First-principles data

- In1 Ni2 Sb1 in P-6m2: r2SCAN meta-GGA cell volume (4 atoms) 68.28 Å³
- N1 P1 Sc2 in P4/mmm: GGA-PBEsol cell volume (4 atoms) 59.25 Å³
- Ag1 O4 V1 Zn1 in I-4: r2SCAN meta-GGA cell volume 214.0 Å³, number of formula units Z 2
- C2 Hf1 Ta1 in Fd-3m: r2SCAN meta-GGA cell volume 750.7 Å³, number of formula units Z 16
- Cd4 Pb1 S5 in I4/mmm: PET-MAD-S 1.6 (machine-learned potential) cell volume 430.7 Å³, number of atoms in the cell 20
- FePdNi4 in F-43m: vdW-DF-cx cell volume 278.3 Å³, number of formula units Z 4
- Ag1 Mg1 P1 in P4/nmm: vdW-DF2 cell volume (Z = 2) 117.3 Å³
- La2PdSiO6 in P21/c: r2SCAN+rVV10 cell volume 564.4 Å³, number of formula units Z 4